Calculations on Li2FeF6 (P42/mnm, #136) with DFT-r2SCAN yield a total spin moment of 0.00 μB/formula unit.
With r2SCAN+rVV10, we obtain for NaNiTe (P4/nmm, #129) a net magnetic moment of 0.00 μB/formula unit.
Calculations on Li4Ca3Si2N6 (C2/m, #12) with DFT-r2SCAN yield a total magnetic moment of 0.00 μB per formula unit.
Calculations on AcScNpO6 (P-31c) with DFT-r2SCAN yield a total spin moment per formula unit of 1.00 μB.
With DFT-r2SCAN, we obtain for MnIr3Ga2 (Cmmm, #65) a total magnetic moment per formula unit of 0.00 μB.
With r2SCAN+rVV10, we obtain for Cs3NbCl8 (P63mc, #186) a magnetic moment of 0.00 μB/formula unit.
Calculations on PbCdO3 (Pm-3m) with r2SCAN+rVV10 yield a net moment of 0.00 μB/formula unit.
With DFT-r2SCAN, we obtain for Zr2GeO6 (C2/c, #15) a total magnetic moment per formula unit of 0.00 μB.
Calculations on GaOCl (Pbca) with DFT-HSE06 yield a total spin moment per formula unit of 0.00 μB.
Calculations on pyrochlore Lu2V2O7 with LAK yield a magnetic moment of 2.00 μB per formula unit.
With DFT-r2SCAN, we obtain for MgAl2Se4 (R-3m, #166) a magnetic moment of 0.00 μB per formula unit.
Calculations on CsLa12Zn6Ge5AsO13 (P21/m, #11) with DFT-r2SCAN yield a net moment per formula unit of 0.00 μB.
Calculations on LuCu2ScO4 (P-3m1, #164) with r2SCAN+U yield a net magnetic moment of 0.00 μB/formula unit.
With DFT-r2SCAN, we obtain for Y2SiO4(CO3) (P-1, #2) a net magnetic moment per f.u. of 0.00 μ_B.
Calculations on cubic elpasolite Cs2KEuCl6 with r2SCAN+rVV10 yield a magnetic moment of 6.0 μB per formula unit.
With r2SCAN+rVV10, we obtain for CoCuCrS4 (P222, #16) (remark: doubtful; another spin order may be lower) a total spin moment of 2.00 μB/formula unit.